{"formula": "Be1 Cd1 Ge2 Sb4", "sg": "I-4", "xc": "SevenNet-0 (machine-learned potential)", "volume of the conventional unit cell [Å³]": 476.2, "number of atoms in the cell": 16}
{"formula": "Ag1 F1 Ra1 S1", "sg": "P4/nmm", "xc": "r²SCAN", "volume of the conventional unit cell (8 atoms) [Å³]": 179.2}
{"formula": "Bi1 Cu1 Se2", "sg": "R-3m", "xc": "GGA-PBEsol", "volume of the conventional unit cell (hexagonal axes) [Å³]": 258.6, "number of atoms in the cell": 12}
{"formula": "Ca1 Rh1 Si3", "sg": "I4mm", "xc": "BEEF-vdW", "volume of the conventional unit cell (10 atoms) [Å³]": 174.5}
{"formula": "Al5 As1 In2 Sb6", "sg": "R3m", "xc": "r²SCAN-L", "volume of the conventional unit cell (hexagonal axes, Z = 3) [Å³]": 1262, "volume per atom [Å³]": 30.05}
{"formula": "zircon-type yttrium chromate(V)", "xc": "rev-vdW-DF2", "volume of the conventional unit cell [Å³]": 317.5, "number of formula units Z": 4}
{"formula": "BaGeP2S8", "sg": "C2/m", "xc": "HSE06", "volume of the conventional unit cell (Z = 2) [Å³]": 569.4}
{"formula": "Mo1 Ti4", "sg": "I4/m", "xc": "r²SCAN", "volume of the conventional unit cell (10 atoms) [Å³]": 168.4}